First-principles data

crystal, symmetry, system, functional, remark, result
InGaBr3, P2_1/c, -, r2SCAN+rVV10, -, ΔE_hull 0.0 meV atom⁻¹; cohesive energy 2.85 eV atom⁻¹; D_calc 4.36 g/cm^3
Fd-3m TiW(110) [bcc (110)] on I41/amd HfSiO4(101), -, -, r2SCAN+rVV10, -, minimum distance across the interface d_min 2.07 Å; interface dipole potential step ΔV 2.33 eV
Ti2Ni4Ga3, C2/m, -, DFT-r2SCAN, -, absorption cross section per unit volume of a small sphere in water from 400 to 700 nm 9.6 μm²/μm³; absorption cross section per unit volume of a small sphere in water from 700 to 1350 nm 5.5 μm²/μm³
Tl3VSe4, I-43m, F at the Se position, r2SCAN+rVV10 with HSE06 band edges, -, E(+/0) - E_VBM 1.47 eV; E_CBM - E(+/0) 0.83 eV; E(0/-) - E_VBM 1.58 eV; E_CBM - E(0/-) 0.72 eV
Sr4Hf3SnO12, P-1, "Sr vacancy, site multiplicity 2, Wyckoff letter i, coordinates 0.5, 0.03, 0.25", DFT-HSE06, -, E(3+/2+) - E_VBM 0.09 eV; E_CBM - E(3+/2+) 5.84 eV; E(-/2-) - E_VBM 0.87 eV; E_CBM - E(-/2-) 5.06 eV
arsenic selenide, C2/m, (401) surface, r2SCAN+D4, perhaps lowered by a distortion, surface energy σ 0.21 J m-2
Sr2PdPtN, P4/mmm, -, DFT-r2SCAN, -, bulk elastic modulus 75 GPa
TiSnS3Se, C2/m, -, PET-OMAD-S (machine-learned potential), without LO-TO splitting, top zone-centre optical mode 340 cm⁻¹
Sr4Au3Ge, Pmm2, -, DFT-r2SCAN, -, dNN(Au–Ge) 2.90 Å; distance between nearest gold atoms 2.91 Å; dNN(Sr–Au) 3.26 Å
BaCa2AgF8, P-1, -, r2SCAN shifted to the HSE06 gap, -, "RI at 589 nm (vibration direction 49° from b) 1.50; refractive index (589 nm, 44° from c) 1.58; RI at 589 nm (vibration direction 41° from b) 1.65"
LuPt3Ge, P4mm, -, DFT-r2SCAN, -, V/N 18.5 Å³ per atom
SrCaMnF6, P312, -, r2SCAN+U, -, saturation magnetisation μ_0M_s 0.42 T
Zr4Ga3Ge, Pmm2, (001) surface, DFT-r2SCAN, -, Ead of H using r²SCAN -0.47 eV; Ead of N using r²SCAN -1.15 eV; E_ads(H) − E_ads(N) (r2SCAN) 0.68 eV
ordered W0.5Mo0.5Se1.5S0.5, P3m1, at 300 kelvin, r2SCAN+rVV10, -, "lattice thermal conductivity along the a axis within a single 100 nm grain 26 W/m·K; single-grain lattice thermal conductivity κl (b axis, 100 nm grain) 26 W/m·K; intragranular κ_lat along the c axis (grain size 100 nm) 0.39 W/m·K"
V2Al5Ge5, Cmcm, -, DFT-r2SCAN, -, interband part of Im ε(ω) at a photon energy of 0.5 eV 57; interband part of Im ε(ω) at a photon energy of 0.75 eV 38; interband part of Im ε(ω) at a photon energy of 1 eV 36; interband part of Im ε(ω) at a photon energy of 1.25 eV 31; interband part of Im ε(ω) at a photon energy of 1.5 eV 26; interband part of Im ε(ω) at a photon energy of 2 eV 28
Ba4Cu3ScO9, Pm-3n, -, DFT-r2SCAN, -, magnetization M 0.00 μ_B/atom
BaCu3Te3, P6_3/m, -, r2SCAN+rVV10, -, heat of formation -0.58 eV atom⁻¹
YPt7Sb2, I4/mmm, -, DFT-r2SCAN, -, absorption cross section per unit volume of a small sphere in water from 400 to 700 nm 13 μm²/μm³; absorption cross section per unit volume of a small sphere in water from 700 to 1350 nm 4.4 μm²/μm³
ordered W0.75Mo0.25Te0.5Se1.5, P-6m2, -, r2SCAN+rVV10, -, molybdenum electric field gradient (Vzz) -7.90 ×10²¹ V/m²; asymmetry parameter of the electric field gradient at Mo 0.00; modulus of the molybdenum nuclear quadrupole coupling e²Qq/h 4.20 MHz; max. NQR freq. (Mo) 1.26 MHz; tellurium electric field gradient (Vzz) -14.4 ×10²¹ V/m²; asymmetry parameter of the electric field gradient at Te 0.00
LaRh3Bi, Imma, -, DFT-r2SCAN, -, lanthanum electric field gradient (Vzz) -5.07 ×10²¹ V/m²; asymmetry parameter of the electric field gradient at La 0.14; modulus of the lanthanum nuclear quadrupole coupling e²Qq/h 25.3 MHz; max. NQR freq. (La) 5.40 MHz; bismuth electric field gradient (Vzz) 48.9 ×10²¹ V/m²; asymmetry parameter of the electric field gradient at Bi 0.12
MgTeO4, P2/c, Li at the Mg position, r2SCAN with HSE06 band edges, further charges may be stable, 300 K emission peak width (FWHM) for capture of a CBM electron by the 0 charge state 0.69 eV
HfZr2Ni4Bi4, I-42m, -, r2SCAN shifted to the HSE06 gap, -, "theoretical absorption onset relative to the band gap 0.73 eV; direct-transition absorption onset at α = 10 × 10⁴ cm⁻¹ 1.54 eV; linear absorption coefficient (direct transitions, 589 nm) 53 per μm; ideal solar cell efficiency η (thickness L = 0.5 μm, direct absorption) 9.0 %"
thoreaulite (SnTa2O6), -, electron carriers, HSE06 + SOC, -, peak relaxation-time-normalized power factor at 300 K 19 ×10¹⁰ W/(m K² s); peak relaxation-time-normalized power factor at 600 K 24 ×10¹⁰ W/(m K² s); peak relaxation-time-normalized power factor at 900 K 25 ×10¹⁰ W/(m K² s)
Cs2UTe3O12, R-3m, -, DFT-r2SCAN, -, Te 5s orbital occupancy per atom 0.8; occupied Te 5s band center relative to the Fermi level -11.12 eV; Te 5p orbital occupancy per atom 1.2; occupied Te 5p band center relative to the Fermi level -7.76 eV; O 2p orbital occupancy per atom 4.8; occupied O 2p band center relative to the Fermi level -4.53 eV
Sn5GeSe6, C2/m, -, r2SCAN+rVV10, -, "percentage of solar radiation absorbed by an opaque slab 40 %; T_lum (film thickness 10 nm) 8 %; bandwidth of hyperbolic dispersion 0.00 eV; mean ε2 over 800–2500 nm (interband only, no Drude term) 23"
MgHf9Ga2Sb4, I-42m, (101) surface, r2SCAN+rVV10, -, surface energy σ 1.73 J m-2
LaFe2Ge2, I4/mmm, "(101) surface, outermost layer a half-occupied layer of La, subsurface Fe", DFT-r2SCAN, -, magnetization integrated within the sphere around each topmost Fe atom 2.66 Bohr magnetons
Rb2NaCrF6, Fm-3m, -, r2SCAN+U, the magnetic order is undecided, "largest site-resolved magnetic moment 2.41 Bohr magnetons; saturation magnetisation μ_0M_s 0.24 T; lowest energy among non-FM spin configurations, referenced to FM 0.0 meV per magnetic atom"
CdSiAsP, I212121, "(110) surface, ending in P over CdSi, from the bulk band edges", DFT-r2SCAN, -, E_vac − E_VBM 5.35 eV
Rb2MgO2, Ibam, -, r2SCAN+rVV10, -, modulus of rigidity 14 GPa; modulus of elasticity in tension 39 GPa
NpZrS4, C2/m, -, r2SCAN+rVV10, -, maximum sphere-projected spin moment 2.90 Bohr magnetons
FeRh9Pt2, P4/mmm, -, DFT-r2SCAN, -, logarithmic derivative of the magnetic moment with respect to volume 1.22; bulk modulus (K) 266 GPa